We ran r2SCAN meta-GGA on Fe₅Mn₃ (R32, No. 155) (remark: another spin order may be lower) and found that its magnetic moment is 24.49 μB per formula unit.